Q: What does r2SCAN+rVV10 give for Tl3ZnBr5 (space group Pnma) (no spin)?
A: The ρ is 6.19 g/cm³ and the cohesive energy of the solid is 2.78 eV/atom.

Task: estimate the DFT (r2SCAN) result for CdZnGe2O6 (space group Pbca).
Answer: electron DOS mass 0.29 m₀, smallest principal value of the conduction-band effective mass tensor 0.29 m₀, heaviest principal electron mass 0.31 m₀, interband spacing to the next-higher band at the electron band edge 0.90 eV, density of states effective mass of holes m<sub>dh</sub> 5.50 m₀ and hole effective mass in the lightest direction 1.88 m₀

Q: What does DFT-PBEsol give for TiNb<sub>2</sub>CN<sub>2</sub> (space group P-6m2)?
A: The elastic modulus C<sub>33</sub> is 786.4 GPa, the elastic modulus C<sub>44</sub> is 119.6 GPa, the ħω_p (directional average) is 4.221 eV, the ab-plane unscreened plasma frequency is 4.435 eV, the c-axis unscreened plasma energy is 3.754 eV and the mean ρ<sub>0</sub> × λ over crystal directions is 9.247 10⁻¹⁶ Ω m².

Task: estimate the DFT (r2SCAN) result for TlCr<sub>5</sub>Te<sub>8</sub> (space group C2/m).
Answer: ρ 6.46 g/cm³, energy relative to the most stable decomposition products 5 meV atom⁻¹, cohesive energy of the solid 3.14 eV/atom and density of states at the Fermi level 0.29 per eV per atom